Calculated properties

When Sc4Pt7Ga6 (space group Im-3m) is calculated with r²SCAN, the Fermi-level DOS including spin-orbit effects is 0.27 per eV per atom. We ran r2SCAN+U on FeTe$_{3}$O$_{7}$Br (space group #14) and found that its energy above the hull (EAH) is 0.0 meV/atom, its density is 4.89 g/cm3 and its SOC-corrected formation energy is -1.200 eV atom⁻¹. We ran r²SCAN on Ti$_{4}$MnBi$_{2}$ (space group #140) and found that its Ti-projected spin moment magnitude from a calculation with spin-orbit coupling is 0.63 μB, its Mn-projected spin moment magnitude from a calculation with spin-orbit coupling is 2.33 μB and its net spin moment μ$_{S}$ from a spin-orbit calculation is 0.99 μB per formula unit. We ran r2SCAN+rVV10 on Ag$_{2}$CdSnS$_{4}$ (space group #31) and found that its isochoric specific heat capacity (298 K) is 0.321 kJ/(kg K). We ran r²SCAN on Ta$_{3}$NbMn$_{2}$ (space group #123) and found that its V/N is 15.5 Å3/atom. When ThCoGa (space group P-62m) is calculated with r²SCAN, the V/N is 18.5 Å3/atom. We ran r²SCAN on ScTiN$_{2}$ (space group #166) (wavelength: 633, thickness: 10) and found that its colour coordinate a* is 5, its CIELAB yellow-blue coordinate b* is 1, its metric chroma (C*) is 5, its planar-surface α$_{s}$ is 46 %, its visible light transmittance of a film 10 nm thick is 70 % and its spectral width of the hyperbolic region is 0.00 eV. We ran HSE on Pb$_{2}$CdBeS$_{4}$ (space group #156) (keeping the Pb$_{2}$CdBeSe$_{4}$ lattice) and found that its calculated direct gap E$_{g}$,dir is 1.830 eV and its hole conductivity effective mass (directional harmonic mean) is 1.569 m0. When Al6N3P2As (space group Pmm2) is calculated with vdW-DF-C09, the density of states within about 0.4 eV of the Fermi energy is 0.142 states/eV per atom. When ZrRhAu$_{2}$ (space group #129) is calculated with r²SCAN, the n(Zr 4d) per atom summed over filled states is 3.0, the band center ε_4d − E$_{F}$ of occupied Zr states is -2.95 eV, the n(Rh 4d) per atom summed over filled states is 8.3, the band center ε_4d − E$_{F}$ of occupied Rh states is -2.52 eV, the n(Au 5d) per atom summed over filled states is 9.6 and the band center ε_5d − E$_{F}$ of occupied Au states is -4.91 eV. When V$_{2}$RhC (space group #160) is calculated with r²SCAN, the ρ × λ (worst axis) is 23.7 ×10⁻¹⁶ Ω m². We ran r2SCAN+rVV10 on ScSe$_{2}$ (space group #2) and found that its calculated band gap is 1.15 eV.